Simulation summary

We ran r²SCAN on C6H2Cl3OTl [C2/c, no. 15] and found that its r2SCAN gap without the coupling is 2.78 eV.

When LiCuCoF6 [P4_2nm, no. 102] is calculated with r²SCAN+U, the calculated band gap is 1.72 eV.

We ran r²SCAN on Li2Sn(OH)6 [P2_1/c, no. 14] and found that its mean electron effective mass is 0.51 electron masses.

When La2ZrN2Te2 [I4/mmm] is calculated with r²SCAN, the shear modulus is 49.0 GPa, the Young's modulus is 117 GPa, the Poisson ratio is 0.20, the density is 6.73 g/cm³, the hydrostatic bulk modulus is 43.5 GPa and the universal anisotropy index is 2.8.

When SrZnSn(PO4)2 [P-1, no. 2] is calculated with r²SCAN, the electrons per atom (filled shells, P 3p) is 1.0, the band centre from the valence band top (filled shells, P 3p) is -5.68 eV, the electrons per atom (filled shells, O 2p) is 5.1 and the band centre from the valence band top (filled shells, O 2p) is -3.52 eV.

We ran r²SCAN on Ca7Tl2PbN2 [Cmmm, no. 65] and found that its reflectance (450 nm) is 41 %, its reflectance (550 nm) is 41 %, its reflectance (633 nm) is 42 % and its reflectance (650 nm) is 41 %.

When Rb2Y2NpS6 [C2/m] is calculated with r²SCAN+rVV10, the calculated least direct gap is 1.52 eV and the calculated band gap with spin-orbit coupling is 1.36 eV.

We ran HISS on VPtSe2Te2 [Cm] (spins parallel) and found that its calculated band gap is 0.00 eV.

We ran r²SCAN+rVV10 on C4H4N2OS [P2_1/c, no. 14] and found that its mean Bader charge (C) is 0.67 e, its mean Bader charge (H) is 0.33 e, its mean Bader charge (O) is -1.25 e, its mean Bader charge (N) is -1.34 e and its mean Bader charge (S) is -0.04 e.

We ran HSE on La3EuO4Cl4 [Pmm2, no. 25] and found that its calculated band gap is 2.72 eV.

We ran r²SCAN with HSE06 band edges on the H interstitial (H_i) in LiN3 [C2/m, no. 12] and found that its unpaired electrons (charge +1) is 0.00, its unpaired electrons (charge 0) is 1 and its unpaired electrons (charge -1) is 0.00.

When melt-quenched amorphous Si:H (58 at.% Si and 42 at.% H, 1.881 g/cc) is calculated with r²SCAN+rVV10 (remark: a learned potential made the glass), the mean Born charge (H) is -0.56 e and the mean Born charge (Si) is 0.40 e.

We ran r²SCAN on ZrNb3C4 [R-3m, no. 166] and found that its ratio of the density of states at the Fermi level to its mean on the fuller side is 0.823 and its mean density of states on the fuller side is 0.41 per eV per atom.

When beta-Ge3N4 [P6_3/m, no. 176] (-1% biaxial strain in the (10-10) plane) is calculated with evGW0@r²SCAN, the calculated band gap is 4.35 eV.

We ran r²SCAN shifted to the HSE06 gap on Na4MgSi2Se6 [C2, no. 5] and found that its refractive index at 589 nm (nearly perpendicular to the bc plane) is 2.25, its refractive index at 589 nm (at 8° from c) is 2.35 and its refractive index at 589 nm (along b) is 2.40.

When Rh3In3Ge4 [Im-3m, no. 229] is calculated with r²SCAN, the net magnetic moment is 0.00 μB per atom.

We ran r²SCAN on SrRhGe2 [Cmcm] and found that its bulk modulus is 85 GPa.

We ran r²SCAN with HSE06 band edges on N on O's site in CaS3O10 [P21/c] (site 4e at 0.18 0.65 0.35) and found that its zero phonon line (electron capture at charge 0) is 4.98 eV, its relaxation energy (electron capture at charge 0) is 1.48 eV, its mean phonon energy (electron capture at charge 0) is 91 meV, its lower bound on the Huang Rhys factor (electron capture at charge 0) is 16.2, its classical barrier to nonradiative capture (electron capture at charge 0) is 2.08 eV and its emission peak if radiative (electron capture at charge 0) is 3.51 eV.

When β-VO(PO4) [Pnma] (at 600 K) is calculated with r²SCAN, the lattice thermal conductivity is 2.9 W/(m K), the isotopically pure lattice thermal conductivity is 2.9 W/(m K), the lattice thermal conductivity in 100 nm grains is 2.6 W/(m K), the lattice thermal diffusivity is 0.97 mm²/s, the isochoric heat capacity is 2.99 MJ/(m³ K) and the heat capacity weighted anharmonic linewidth percent of frequency is 4.0.

When InGa2As3 [Cc, no. 9] is calculated with r²SCAN and r²SCAN+rVV10, the static dielectric constant is 14.3.

When PbCl2-type ThS2 (at 300 K) is calculated with r²SCAN, the cubic forces at classical thermal displacements percent of harmonic is 15, the four phonon percent of heat carrying phonons scattering is 11 and the tunnelling percent of conductivity is 7.

We ran r²SCAN on spinel Na2WO4 (at 300 K) and found that its median free path (heat carriers) is 12 nm, its median speed (heat carriers) is 2.2 km/s and its median lifetime (heat carriers) is 5.3 ps.

When TaCuGa [I4/mmm, no. 139] is calculated with r²SCAN, the plasma frequency is 4.14 eV, the rms Fermi velocity is 5.11 ×10⁵ m/s, the resistivity times mean free path is 15.3 ×10⁻¹⁶ Ω m², the lowest plasma frequency is 4.10 eV, the highest plasma frequency is 4.16 eV and the resistivity times mean free path along best axis is 14.8 ×10⁻¹⁶ Ω m².

We ran r²SCAN on ordered MnAs0.75P0.25 [Pmm2, no. 25] and found that its log moment slope with log volume is 0.87 and its hydrostatic bulk modulus is 66.8 GPa.

When L10 Ni2FeGa [I4/mmm] is calculated with r²SCAN, the site moments (Ni) is 0.60 μB and the site moments (Fe) is 3.11 μB.

When CsLi3(NO3)4 [R32, no. 155] is calculated with r²SCAN, the nearest neighbours (N–O) is 1.24 Å, the nearest neighbours (Li–O) is 2.05 Å and the nearest neighbours (Cs–O) is 2.89 Å.

We ran HSE06 + SOC on mobile holes (h⁺) in wurtzite AlP [P6_3mc, no. 186] and found that its Seebeck coefficient at 900 K (doping 1e+18 per cm³) is 699 μV/K, its Seebeck coefficient at 900 K (doping 1e+19 per cm³) is 501 μV/K, its Seebeck coefficient at 900 K (doping 1e+20 per cm³) is 307 μV/K and its Seebeck coefficient at 900 K (doping 1e+21 per cm³) is 137 μV/K.

When TiGe [Pnma, no. 62] is calculated with r²SCAN, the formation energy is -0.63 eV per atom.

We ran r²SCAN + SOC on Ga4BiAs3 [Amm2, no. 38] (remark: The undoped crystal's own electrons and holes change the coefficient by 10 μV/K or more up to 10¹⁹ per cm³ at 300 K, up to 10²⁰ at 600 K and up to 10²⁰ at 900 K, and the second set's often at heavier doping and lower temperature too. Those values, of which some even have their sign reversed, hang on the overlap, and on giving electrons and holes the same relaxation time. r2SCAN can close a real gap. HSE06 gives these bands a gap of 0.04 eV) and found that its undoped conductivity over relaxation time (a, 300 K) is 3.2 ×10¹⁸ per Ω m s, its undoped conductivity over relaxation time (a, 600 K) is 6.8 ×10¹⁸ per Ω m s, its undoped conductivity over relaxation time (a, 900 K) is 12 ×10¹⁸ per Ω m s, its undoped conductivity over relaxation time (b, 300 K) is 1.5 ×10¹⁸ per Ω m s, its undoped conductivity over relaxation time (b, 600 K) is 3.4 ×10¹⁸ per Ω m s and its undoped conductivity over relaxation time (b, 900 K) is 5.9 ×10¹⁸ per Ω m s.

When MgIr2Zn3Ge2 [P3m1] is calculated with r²SCAN, the bulk modulus is 141 GPa.

When mobile holes (h⁺) in Ta2FePtSn2 [I-42d, no. 122] is calculated with r²SCAN + SOC (remark: The undoped crystal's own electrons and holes change the coefficient by 10 μV/K or more up to 10¹⁹ per cm³ at 900 K, and the second set's often at heavier doping and lower temperature too. Those values hang on the gap, and on giving electrons and holes the same relaxation time. HSE06 gives these bands a gap of 1.33 eV), the Seebeck coefficient at 600 K (doping 1e+18 per cm³) is 757 μV/K, the Seebeck coefficient at 600 K (doping 1e+19 per cm³) is 562 μV/K, the Seebeck coefficient at 600 K (doping 1e+20 per cm³) is 364 μV/K and the Seebeck coefficient at 600 K (doping 1e+21 per cm³) is 178 μV/K.

We ran r²SCAN on MgPtZn4 [P6/mmm, no. 191] and found that its states at the Fermi level per eV per atom of its element (Pt 5d) is 0.14 and its states at the Fermi level per eV per atom of its element (Zn 3d) is 0.006.